Calculations on orthorhombic LaMnN2 (#59) with r2SCAN yield a per-atom electron population of the occupied La(5d) states of 1.4, a La 5d-band center vs. VBM (occupied states) of -2.48 eV, a per-atom electron population of the occupied La(4f) states of 0.2, a La 4f-band center vs. VBM (occupied states) of -1.59 eV, a per-atom electron population of the occupied Mn(3d) states of 5.2 and a Mn 3d-band center vs. VBM (occupied states) of -3.01 eV.

Calculations on Ta7Ru6B8 (P6/m) with r2SCAN yield a per-atom electron population of the occupied Ta(5d) states of 3.9, a DOS-weighted average of E − E_F over occupied Ta 5d states of -3.93 eV, a per-atom electron population of the occupied Ru(4d) states of 7.2, a DOS-weighted average of E − E_F over occupied Ru 4d states of -3.54 eV, a per-atom electron population of the occupied B(2p) states of 2.5 and a DOS-weighted average of E − E_F over occupied B 2p states of -5.28 eV.

Calculations on tetragonal CeN2PaTe (#107) with r2SCAN yield a per-atom electron population of the occupied Ce(5d) states of 1.5, a Ce 5d-band center vs. VBM (occupied states) of -3.94 eV, a per-atom electron population of the occupied Ce(4f) states of 1.2, a Ce 4f-band center vs. VBM (occupied states) of -0.54 eV, a per-atom electron population of the occupied Pa(6d) states of 2.0 and a Pa 6d-band center vs. VBM (occupied states) of -4.40 eV.

Calculations on monoclinic CoInSn3 (#12) with r2SCAN yield a per-atom electron population of the occupied Sn(5s) states of 1.5, a DOS-weighted average of E − E_F over occupied Sn 5s states of -6.82 eV, a per-atom electron population of the occupied Sn(5p) states of 2.5 and a DOS-weighted average of E − E_F over occupied Sn 5p states of -3.23 eV.

Calculations on Ca4Mg3Zn2 (C2/m) with r2SCAN yield a per-atom electron population of the occupied Zn(3d) states of 10 and a DOS-weighted average of E − E_F over occupied Zn 3d states of -7.34 eV.

Calculations on YAgIn5 (P4/mmm) with r2SCAN yield a per-atom electron population of the occupied Y(4d) states of 2.3, a DOS-weighted average of E − E_F over occupied Y 4d states of -2.50 eV, a per-atom electron population of the occupied Ag(4d) states of 9.7, a DOS-weighted average of E − E_F over occupied Ag 4d states of -5.79 eV, a per-atom electron population of the occupied In(5s) states of 1.2 and a DOS-weighted average of E − E_F over occupied In 5s states of -5.66 eV.

Calculations on hexagonal As2FeSc6 (#189) with r2SCAN yield a per-atom electron population of the occupied Sc(3d) states of 1.9, a DOS-weighted average of E − E_F over occupied Sc 3d states of -1.64 eV, a per-atom electron population of the occupied Fe(3d) states of 6.8, a DOS-weighted average of E − E_F over occupied Fe 3d states of -2.42 eV, a per-atom electron population of the occupied As(4s) states of 1.6 and a DOS-weighted average of E − E_F over occupied As 4s states of -11.48 eV.

With r²SCAN+rVV10, we obtain for C3H10Br3HgN (P21/c) a per-atom electron population of the occupied C(2p) states of 3.1, a C 2p-band center vs. VBM (occupied states) of -4.91 eV, a per-atom electron population of the occupied Br(4p) states of 5.6 and a Br 4p-band center vs. VBM (occupied states) of -0.98 eV.

With r2SCAN, we obtain for PdAuIn4 (P4/mmm) a per-atom electron population of the occupied Pd(4d) states of 9.3, a DOS-weighted average of E − E_F over occupied Pd 4d states of -3.50 eV, a per-atom electron population of the occupied Au(5d) states of 9.5, a DOS-weighted average of E − E_F over occupied Au 5d states of -5.33 eV, a per-atom electron population of the occupied In(5s) states of 1.1 and a DOS-weighted average of E − E_F over occupied In 5s states of -5.69 eV.

With r2SCAN, we obtain for orthorhombic Ga2GeLaPd (#44) a per-atom electron population of the occupied La(5d) states of 2.1, a DOS-weighted average of E − E_F over occupied La 5d states of -2.55 eV, a per-atom electron population of the occupied La(4f) states of 0.2, a DOS-weighted average of E − E_F over occupied La 4f states of -1.93 eV, a per-atom electron population of the occupied Pd(4d) states of 9.3 and a DOS-weighted average of E − E_F over occupied Pd 4d states of -3.37 eV.

With r²SCAN+rVV10, we obtain for tetragonal AgCuI4Tl2 (#121) a per-atom electron population of the occupied Tl(6s) states of 1.9, a Tl 6s-band center vs. VBM (occupied states) of -4.86 eV, a per-atom electron population of the occupied Tl(6p) states of 1.0, a per-atom electron population of the occupied Ag(4d) states of 9.9, an Ag 4d-band center vs. VBM (occupied states) of -3.35 eV and a per-atom electron population of the occupied Cu(3d) states of 9.9.

With r²SCAN+rVV10, we obtain for trigonal Cl7Ta3Te (#164) a per-atom electron population of the occupied Cl(3p) states of 5.3 and a Cl 3p-band center vs. VBM (occupied states) of -4.84 eV.

Calculations on TiNiPdAu (I-4m2) with r2SCAN yield a per-atom electron population of the occupied Ti(3d) states of 2.8, a DOS-weighted average of E − E_F over occupied Ti 3d states of -2.39 eV, a per-atom electron population of the occupied Ni(3d) states of 8.9, a DOS-weighted average of E − E_F over occupied Ni 3d states of -1.60 eV, a per-atom electron population of the occupied Pd(4d) states of 9.3 and a DOS-weighted average of E − E_F over occupied Pd 4d states of -3.57 eV.

With r²SCAN+rVV10, we obtain for orthorhombic CsRbSe (#62) a per-atom electron population of the occupied Cs(5p) states of 6.0, a Cs 5p-band center vs. VBM (occupied states) of -8.52 eV, a per-atom electron population of the occupied Rb(4p) states of 6.0, a Rb 4p-band center vs. VBM (occupied states) of -10.87 eV, a per-atom electron population of the occupied Se(4p) states of 5.4 and a Se 4p-band center vs. VBM (occupied states) of -0.37 eV.

Calculations on orthorhombic As2BaZn2 (#70) with r²SCAN+rVV10 yield a per-atom electron population of the occupied As(4p) states of 4.8 and an As 4p-band center vs. VBM (occupied states) of -2.72 eV.

With r²SCAN+rVV10, we obtain for RbRuHCl6 (P-1) a per-atom electron population of the occupied Rb(4p) states of 6.0, a Rb 4p-band center vs. VBM (occupied states) of -9.65 eV, a per-atom electron population of the occupied Ru(4d) states of 6.3, a Ru 4d-band center vs. VBM (occupied states) of -3.33 eV, a per-atom electron population of the occupied H(1s) states of 0.5 and a H 1s-band center vs. VBM (occupied states) of -6.95 eV.

Calculations on Ti2Ni3Sn2 (R3m) with r2SCAN yield a per-atom electron population of the occupied Sn(5p) states of 3.3 and a DOS-weighted average of E − E_F over occupied Sn 5p states of -3.67 eV.

Calculations on tetragonal LaNbRu2 (#123) with r2SCAN yield a per-atom electron population of the occupied Ru(4d) states of 7.3 and a DOS-weighted average of E − E_F over occupied Ru 4d states of -2.34 eV.

With r2SCAN, we obtain for cubic AgCuInPt (#216) a per-atom electron population of the occupied In(5s) states of 1.2, a DOS-weighted average of E − E_F over occupied In 5s states of -6.74 eV, a per-atom electron population of the occupied In(5p) states of 2.5 and a DOS-weighted average of E − E_F over occupied In 5p states of -3.90 eV.

Calculations on tetragonal IrO6SbZn (#102) with r2SCAN yield a per-atom electron population of the occupied Sb(5p) states of 1.0, a Sb 5p-band center vs. VBM (occupied states) of -5.71 eV, a per-atom electron population of the occupied O(2p) states of 5.0 and an O 2p-band center vs. VBM (occupied states) of -3.71 eV.

With r2SCAN, we obtain for tetragonal AgGaZn (#107) a per-atom electron population of the occupied Ag(4d) states of 9.8, a DOS-weighted average of E − E_F over occupied Ag 4d states of -5.58 eV, a per-atom electron population of the occupied Zn(3d) states of 10, a DOS-weighted average of E − E_F over occupied Zn 3d states of -7.84 eV, a per-atom electron population of the occupied Ga(4s) states of 1.5 and a DOS-weighted average of E − E_F over occupied Ga 4s states of -6.27 eV.

With r²SCAN+rVV10, we obtain for C16H20CoN14S2 (P-1) a per-atom electron population of the occupied Co(3d) states of 7.2, a Co 3d-band center vs. VBM (occupied states) of -1.94 eV, a per-atom electron population of the occupied C(2p) states of 2.5, a C 2p-band center vs. VBM (occupied states) of -6.20 eV, a per-atom electron population of the occupied N(2p) states of 3.1 and a N 2p-band center vs. VBM (occupied states) of -5.05 eV.

With r2SCAN, we obtain for La2Pd3PtP4 (P-4m2) a per-atom electron population of the occupied Pt(5d) states of 8.9, a DOS-weighted average of E − E_F over occupied Pt 5d states of -3.77 eV, a per-atom electron population of the occupied P(3p) states of 3.6 and a DOS-weighted average of E − E_F over occupied P 3p states of -4.22 eV.

With r²SCAN+rVV10, we obtain for monoclinic AlRbS4Th (#11) a per-atom electron population of the occupied S(3p) states of 4.7 and a S 3p-band center vs. VBM (occupied states) of -1.93 eV.